Calculated properties

| Crystal | Space group | Method | Result |
|---|---|---|---|
| BaTi2Ir2 | I4/mmm | DFT-HSE06 | cell volume (Z = 2) 210.9 Å³ |
| IrSn2 | Fm-3m | TM | unit cell volume (12 atoms) 254.5 Å³ |